formula  symmetry  functional  remark  result
Tl2CoF4  C2/m  r2SCAN+U  -  net magnetisation per formula unit 0.00 Bohr magnetons
magnesium iron fluoride (MgFeF<sub>6</sub>)  #2  r2SCAN+U  -  magnetic moment per formula unit 0.00 μB
Sc<sub>2</sub>FeRh<sub>4</sub>AlB<sub>2</sub>  #26  DFT-r2SCAN  -  magnetic moment 0.00 μB per formula unit
calcium copper iodide (Ca<sub>2</sub>Cu<sub>2</sub>I)  #187  DFT-r2SCAN  -  net magnetisation per formula unit 0.00 Bohr magnetons
cesium copper mercury selenide (CsCuHgSe<sub>2</sub>)  #66  r2SCAN+rVV10  -  magnetic moment 0.00 μB per formula unit
Pd3Zn4  Immm  r2SCAN+rVV10  -  M<sub>tot</sub> 0.00 μB per formula unit
vanadium phosphide (VP<sub>4</sub>)  #15  DFT-r2SCAN  -  net magnetic moment 0.00 μB/formula unit
Pb5Bi2Te8  C2/m  r2SCAN+rVV10  -  net magnetisation per formula unit 0.00 Bohr magnetons
body-centered cubic SeF<sub>6</sub>  -  r2SCAN+rVV10  -  total spin moment 0.00 μB per formula unit
tin chromium molybdenum sulfide (Sn<sub>2</sub>CrMoS<sub>8</sub>)  #156  mTASK  not the ground state  total magnetic moment 2.04 μB per formula unit
chromium tin oxide (CrSnO<sub>4</sub>)  #119  BEEF-vdW  -  magnetic moment 2.00 μB per formula unit
iron tin silicide (Fe<sub>6</sub>SnSi)  #166  WC  another spin order may be lower  magnetic moment per formula unit 10.57 μB
CH7ClCuN2O6  Pnma  r2SCAN+U+rVV10  -  net moment 0.00 μB/formula unit
SrMg2RhGa  P4/mmm  DFT-r2SCAN  -  magnetic moment per formula unit 0.35 μB
zirconium lead carbide (Zr<sub>5</sub>Pb<sub>2</sub>C<sub>3</sub>)  #166  DFT-r2SCAN  -  net moment 0.00 μB/formula unit
KBa<sub>2</sub>Ge<sub>3</sub>SbSe  #12  r2SCAN+rVV10  -  total magnetic moment 0.00 μB per formula unit
Ga<sub>2</sub>GeTe  #122  DFT-r2SCAN  -  net moment per formula unit 0.00 μB
Hg2NbOF5  P1  r2SCAN+D4  -  total spin moment per formula unit 0.00 μB
Mn-Ir-Pt compound MnIrPt<sub>6</sub>  #139  DFT-r2SCAN  -  total magnetic moment 0.00 μB per formula unit
K<sub>2</sub>MnI<sub>5</sub>Br  #107  DFT-r2SCAN  another spin order may be lower  magnetic moment per formula unit 3.08 μB
NiFe<sub>2</sub>V<sub>3</sub>(PO<sub>4</sub>)<sub>6</sub>  #1  r2SCAN+U  -  total spin moment 3.00 μB/formula unit
Fe-In-Al compound Fe<sub>7</sub>InAl<sub>4</sub>  #164  DFT-HSE06  another spin order may be lower  total spin moment 18.73 μB per formula unit
Ti<sub>4</sub>Sb<sub>2</sub>Se<sub>3</sub>S<sub>8</sub>  #2  r2SCAN+rVV10  -  M<sub>tot</sub> 0.00 μB per formula unit
cesium chromium telluride (CsCrTe<sub>2</sub>)  #12  vdW-DF-cx  another spin order may be lower  net magnetic moment 3.0 μB/formula unit
Pt8GaAs  P4/m  r2SCAN+rVV10  -  magnetic moment per formula unit 0.00 μB
Y<sub>5</sub>Ge<sub>2</sub>Bi<sub>2</sub>  #64  r2SCAN+rVV10  -  total spin moment per formula unit 0.00 μB
Er-Zr-Bi compound ErZrBi  #129  r2SCAN+SOC  another spin order may be lower  net magnetic moment 2.70 μB/formula unit
potassium platinum arsenide (K<sub>2</sub>PtAs<sub>2</sub>)  #65  DFT-PBE  -  magnetic moment per formula unit 0.00 μB
Ta-Ru compound TaRu<sub>3</sub>  #221  DFT-r2SCAN  -  total magnetic moment 0.00 μB/formula unit
CrPSiO  #26  DFT-PBEsol  not the ground state  magnetic moment 4.36 μB per formula unit
ruthenium germanide (Ru<sub>3</sub>Ge)  #194  DFT-r2SCAN  -  total spin moment 0.00 μB/formula unit
Co-In-Ni compound Co<sub>5</sub>In<sub>2</sub>Ni  #160  HISS  doubtful: the cells may be in different spin or electronic states, so their differences needn't come from the stated change; another spin order may be lower  M<sub>tot</sub> 10.99 μB per formula unit